First-principles data

## Na4PdPtH4 (space group P4/mmm)
DFT-r2SCAN results
principal component of the electric field gradient at the palladium site: -20.7 ×10²¹ V/m²
EFG asymmetry (Pd): 0.00
abs(C_Q) for Pd: 331 MHz
position of the highest-frequency peak in the palladium NQR spectrum: 99.2 MHz

## Ba3In2Se6 (space group C2/c)
r2SCAN+rVV10 results
principal component of the electric field gradient at the indium site: 11.6 ×10²¹ V/m²
EFG asymmetry (In): 0.63
abs(C_Q) for In: 217 MHz
position of the highest-frequency peak in the indium NQR spectrum: 34.9 MHz

## La2Rh3Al9 (space group Cmcm)
DFT-r2SCAN results
principal component of the electric field gradient at the lanthanum site: 1.07 ×10²¹ V/m²
EFG asymmetry (La): 0.30
abs(C_Q) for La: 5.33 MHz
position of the highest-frequency peak in the lanthanum NQR spectrum: 1.13 MHz

## Pd6In2Te (space group P-62m)
DFT-r2SCAN results
principal component of the electric field gradient at the indium site: 12.6 ×10²¹ V/m²
EFG asymmetry (In): 0.00
abs(C_Q) for In: 236 MHz
position of the highest-frequency peak in the indium NQR spectrum: 39.3 MHz
principal component of the electric field gradient at the tellurium site: 6.70 ×10²¹ V/m²
EFG asymmetry (Te): 0.00

## HgTiTeO6 (space group P-31c)
DFT-r2SCAN results
principal component of the electric field gradient at the oxygen site: 9.17 ×10²¹ V/m²
EFG asymmetry (O): 0.68
abs(C_Q) for O: 5.68 MHz
position of the highest-frequency peak in the oxygen NQR spectrum: 1.58 MHz

## La2MgCu4Si3 (space group P-4m2)
DFT-r2SCAN results
principal component of the electric field gradient at the lanthanum site: 8.64 ×10²¹ V/m²
EFG asymmetry (La): 0.57
abs(C_Q) for La: 43.0 MHz
position of the highest-frequency peak in the lanthanum NQR spectrum: 8.91 MHz
principal component of the electric field gradient at the magnesium site: -0.23 ×10²¹ V/m²
EFG asymmetry (Mg): 0.00

## ZnCN2 (space group I-42d)
DFT-r2SCAN results
principal component of the electric field gradient at the nitrogen site: 1.75 ×10²¹ V/m²
EFG asymmetry (N): 0.67
abs(C_Q) for N: 0.863 MHz
position of the highest-frequency peak in the nitrogen NQR spectrum: 0.792 MHz

## SrAg2PuCl8 (space group P-1)
r2SCAN+U results
principal component of the electric field gradient at the silver site: -5.52 ×10²¹ V/m²
EFG asymmetry (Ag): 0.70
principal component of the electric field gradient at the strontium site: -6.12 ×10²¹ V/m²
EFG asymmetry (Sr): 0.90
abs(C_Q) for Sr: 45.1 MHz
position of the highest-frequency peak in the strontium NQR spectrum: 7.00 MHz

## Y6RhBr10 (space group P-1)
r2SCAN+rVV10 results
principal component of the electric field gradient at the rhodium site: 20.4 ×10²¹ V/m²
EFG asymmetry (Rh): 0.09

## WTeSe3I (space group P-1)
r2SCAN+rVV10 results
principal component of the electric field gradient at the tungsten site: 7.63 ×10²¹ V/m²
EFG asymmetry (W): 0.84
principal component of the electric field gradient at the tellurium site: 54.8 ×10²¹ V/m²
EFG asymmetry (Te): 0.22
principal component of the electric field gradient at the iodine site: -30.6 ×10²¹ V/m²
EFG asymmetry (I): 0.41

## MgRuZn4 (space group Immm)
DFT-r2SCAN results
principal component of the electric field gradient at the magnesium site: -2.93 ×10²¹ V/m²
EFG asymmetry (Mg): 0.39
abs(C_Q) for Mg: 14.1 MHz
position of the highest-frequency peak in the magnesium NQR spectrum: 4.11 MHz
principal component of the electric field gradient at the ruthenium site: 3.55 ×10²¹ V/m²
EFG asymmetry (Ru): 0.63

## Ba4Ag2Zn (space group I4/mmm)
DFT-r2SCAN results
principal component of the electric field gradient at the barium site: 5.16 ×10²¹ V/m²
EFG asymmetry (Ba): 0.21
abs(C_Q) for Ba: 29.4 MHz
position of the highest-frequency peak in the barium NQR spectrum: 14.8 MHz
principal component of the electric field gradient at the silver site: -2.21 ×10²¹ V/m²
EFG asymmetry (Ag): 0.44